Computed values

PET-OMAD-S (machine-learned potential) gives Hf2ReZn (Fm-3m, No. 225) a unit cell volume (Z = 4) of 276.0 Å³.
r2SCAN+rVV10 gives C3H5KN4O3S (P21/c, No. 14) a unit cell volume (68 atoms) of 743.2 Å³.
AM05 gives WSi5C6 (P3m1, No. 156) a unit cell volume (Z = 1) of 128.6 Å³.
GGA-PBEsol predicts that Cu2GeS4 (I-42m, No. 121) has a unit cell volume (14 atoms) of 260.7 Å³.
r²SCAN gives ScNb2MoC3H (R3m, No. 160) a unit cell volume (hexagonal axes, Z = 3) of 268.1 Å³.
r2SCAN+rVV10 predicts that FePb2Sb (I4/mmm) has a unit cell volume of 408.3 Å³ and a number of atoms in the cell of 16.
GGA-PBE predicts that K2HfSe3 (Cmc21, No. 36) has a unit cell volume of 802.1 Å³, a number of formula units Z of 4 and a volume per atom of 33.42 Å³.
GGA-PBEsol gives Ti6RuCu (I4/mmm) a unit cell volume (Z = 2) of 243.6 Å³ and a volume per atom of 15.22 Å³.
vdW-DF-C09 gives Sc2Ge2O5 (P-3m1, No. 164) a unit cell volume (9 atoms) of 115.6 Å³.
r²SCAN predicts that AlInN2 (P3m1, No. 156) has a unit cell volume (4 atoms) of 51.69 Å³.
r2SCAN+U gives FrCrF6 (C2/m, No. 12) a unit cell volume (16 atoms) of 293.3 Å³ and a volume per atom of 18.33 Å³.
r²SCAN gives AlHf2O3 (Pmma) a unit cell volume (Z = 8) of 717.1 Å³ and a volume per atom of 14.94 Å³.
r²SCAN predicts that CuZr2N3 (R3m) has a unit cell volume (hexagonal axes, 18 atoms) of 219.1 Å³ and a volume per atom of 12.17 Å³.
r²SCAN gives ScMgPt2 (Fm-3m, No. 225) a unit cell volume of 266.4 Å³ and a number of formula units Z of 4.
GGA-PBEsol predicts that cubic antiperovskite Ca3GeO (Pm-3m) has a unit cell volume of 102.3 Å³ and a number of atoms in the cell of 5.
MACE-MPA-0 (machine-learned potential) predicts that Fe3C (Pnma, No. 62) has a unit cell volume (Z = 4) of 152.6 Å³.